Computed values

compound; symmetry; case; method; remark; result
MnRuRhSn; F-43m; -; DFT (r2SCAN); -; "C11 275 GPa; C12 153 GPa; C44 118 GPa"
Bi2InTe3; P3m1; -; r2SCAN+rVV10; -; V/N 34.6 Å^3/atom
ScAlTeO6; P-31c; fluorine incorporated on the oxygen sublattice, in the growth that favours it most; r2SCAN with HSE06 band edges; further charges may be stable; defect formation energy at mid-gap 0.86 eV
TaGe; I41md; on the lattice of TaP; DFT-PBEsol; -; lowest Γ-point phonon frequency excluding acoustic modes (imaginary reported as negative) 107.7 cm⁻¹
Mg2FeH6; Fm-3m; -; r2SCAN + SOC; -; "spin splitting of the valence band 0.00 meV; coefficient α of the SOC-induced valence-band spin splitting 0.00 eV Å; CB spin splitting 0.00 meV; spin-splitting coefficient α for conduction electrons 0.00 eV Å"
Mo3Cr; Fm-3m; -; DFT (r2SCAN); -; "spectral reflectance R(λ) at 450 nm 61 %; spectral reflectance R(λ) at 550 nm 60 %; spectral reflectance R(λ) at 633 nm 60 %; spectral reflectance R(λ) at 650 nm 60 %"
RuB2(100) (Pmmn) grown on Au(110) (Fm-3m), lattice match 3; -; -; r2SCAN+rVV10; -; "work per unit area to separate the interface into two free surfaces 2.63 J m⁻²; d_min (film–substrate) 2.12 Å; work function difference (RuB2 minus Au) 0.0931 eV"
Ba3Sc2S6; I4/mmm; -; HSE06 + SOC; -; Seebeck coefficient at zero doping and T = 900 K 193 μV K⁻¹
Li3Mn4O8; C2/m; -; hybrid DFT (HSE06); -; theoretical min. direct gap 2.98 eV
zinc-blende chromium nitride; -; -; DFT (r2SCAN); -; "plasma energy 5.45 eV; √⟨v_F²⟩ 6.22 ×10⁵ m/s; resistivity–mean free path product (ρλ) 10.3 ×10⁻¹⁶ Ω m²; spin polarization P of the electric current 4 %"
Mn5Rh; Cmmm; -; DFT (r2SCAN); -; "magnetic polarization J 0.45 T; DOS spin polarization at EF 10 %"
LaRuSi2; Cmcm; -; DFT (LDA); -; N(E) within ~0.2 eV of EF 0.474 states/eV per atom
β-gallium nitride; -; phosphorus incorporated on the nitrogen sublattice; r2SCAN with HSE06 band edges; -; luminescence band width at 300 K for capture of an electron by the defect with charge +1 0.34 eV
MgNiRuSn; F-43m; -; DFT (r2SCAN); -; "plasma energy 4.55 eV; √⟨v_F²⟩ 5.07 ×10⁵ m/s; resistivity–mean free path product (ρλ) 14.1 ×10⁻¹⁶ Ω m²"
C19H18O2; P21; -; r2SCAN+rVV10; -; V/N 9.3 Å^3/atom
Mn2Al3 (1 1 0) surface; P4132; terminated by a half layer of Al, with Al beneath; DFT (r2SCAN); -; mean in-plane tensile surface stress 0.9 N/m